EuHg2 (P6/mmm); r²SCAN; Fermi-level density of states: 0.71 per eV per atom
HfRhPdIn (F-43m); r²SCAN; Fermi-level density of states: 0.57 per eV per atom
VFe6Al (P4/mmm); r²SCAN; Fermi-level density of states: 0.52 per eV per atom
Ce3Pt3InSn2 (Amm2); r²SCAN; Fermi-level density of states: 0.79 per eV per atom
Ca₄Cu₅Sn₃ (Cm); r²SCAN; Fermi-level density of states: 0.30 per eV per atom
Ca₂Ag₃AlSn₄ (P4̄m2); r²SCAN; Fermi-level density of states: 0.21 per eV per atom
Sc₆PdC₄ (Cmcm); r²SCAN; Fermi-level density of states: 0.15 per eV per atom
Ti₅Nb₂Pt (I4/mmm); r²SCAN; Fermi-level density of states: 1.26 per eV per atom